Calculations on Co2TiB4 in Immm with PBEsol+DMFT yield a Sommerfeld coefficient of 7.903 mJ/(mol K²).
With DFT-r2SCAN, we obtain for PbPdPu in P63/mmc an energy above the ground-state hull of 3 meV/atom, a cohesive energy of 3.96 eV/atom, a D(E_F) of 0.64 per eV per atom, a γ_band of 4.56 mJ/(mol K²), a crystal density of 13.72 g/cm³ and a formation enthalpy with spin-orbit coupling of -0.555 eV/atom.
Calculations on BaSrC2O6 in C2/c with DFT-r2SCAN yield a heat capacity at constant volume (50 K) of 45 J/(mol K), a heat capacity at constant volume (100 K) of 98 J/(mol K), a heat capacity at constant volume (200 K) of 140 J/(mol K), a heat capacity at constant volume (298 K) of 164 J/(mol K), a heat capacity at constant volume (600 K) of 209 J/(mol K) and a heat capacity at constant volume (1000 K) of 231 J/(mol K).
Calculations on Ag4Co in Ibam with PBEsol+DMFT yield a Sommerfeld coefficient of 100.85 mJ/(mol K²).
With DFT-r2SCAN, we obtain for NiTe2 in Pa-3 a phonon entropy at 50 K of 14.7 J/(mol K), a phonon entropy at 100 K of 45.9 J/(mol K), a phonon entropy at 200 K of 90.9 J/(mol K), a phonon entropy at 298 K of 119.4 J/(mol K), a phonon entropy at 600 K of 171.0 J/(mol K) and a phonon entropy at 1000 K of 208.8 J/(mol K). In the lab, NiTe2 (CdI2 type, P-3m1) shows a standard entropy of 120.3 J/(mol K) (298.15 K, relative to 0 K, zero-point entropy excluded, calorimetry).
With DFT-r2SCAN, we obtain for Zn6Sr2Ba in P6/mmm an energy above the ground-state hull of 13 meV/atom, a cohesive energy of 1.83 eV/atom, a D(E_F) of 0.74 per eV per atom, a γ_band of 15.66 mJ/(mol K²) and a crystal density of 4.97 g/cm³.
Calculations on ordered ScSb0.5P0.5 in P63/mmc with DFT-r2SCAN yield an energy above the ground-state hull of 23 meV/atom, a cohesive energy of 4.88 eV/atom, a D(E_F) of 0.23 per eV per atom, a γ_band of 1.10 mJ/(mol K²), a crystal density of 4.58 g/cm³ and a formation enthalpy with spin-orbit coupling of -1.384 eV/atom.
With DFT-PBEsol, we obtain for Lu2PtPd in Fm-3m a lowest Γ-point phonon frequency excluding acoustic modes (imaginary reported as negative) of 71.66 cm-1, a directionally averaged linear coefficient of thermal expansion (CTE) at 300 K of 11.64 ppm/°C, a heat-capacity-weighted average of the mode Grüneisen parameters at 300 K of 2.048, a heat capacity at 300 K under constant pressure of 101.76 J/(mol K) and an entropy at 298.15 K of 192.56 J/(mol K).
Calculations on Cs2Mn(SO4)2·6H2O in P21/c with r2SCAN+U yield a phonon entropy at 50 K of 81 J/(mol K), a phonon entropy at 100 K of 198 J/(mol K), a phonon entropy at 200 K of 391 J/(mol K), a phonon entropy at 298 K of 539 J/(mol K), a phonon entropy at 600 K of 884 J/(mol K) and a phonon entropy at 1000 K of 1194 J/(mol K).
Calculations on Er2SiO5 in P21/c with DFT-r2SCAN yield a heat capacity at constant volume (50 K) of 24.8 J/(mol K), a heat capacity at constant volume (100 K) of 62.4 J/(mol K), a heat capacity at constant volume (200 K) of 114.4 J/(mol K), a heat capacity at constant volume (298 K) of 144.0 J/(mol K), a heat capacity at constant volume (600 K) of 180.0 J/(mol K) and a heat capacity at constant volume (1000 K) of 192.0 J/(mol K).
With r2SCAN+rVV10, we obtain for MgH6S4O16 in P21/c a phonon entropy at 50 K of 43 J/(mol K), a phonon entropy at 100 K of 122 J/(mol K), a phonon entropy at 200 K of 267 J/(mol K), a phonon entropy at 298 K of 389 J/(mol K), a phonon entropy at 600 K of 691 J/(mol K) and a phonon entropy at 1000 K of 972 J/(mol K).
Calculations on ordered Cd0.2Zn0.8S in P3m1 with DFT-r2SCAN yield a phonon entropy at 50 K of 7.6 J/(mol K), a phonon entropy at 100 K of 21.0 J/(mol K), a phonon entropy at 200 K of 44.8 J/(mol K), a phonon entropy at 298 K of 62.2 J/(mol K), a phonon entropy at 600 K of 95.2 J/(mol K) and a phonon entropy at 1000 K of 120.4 J/(mol K).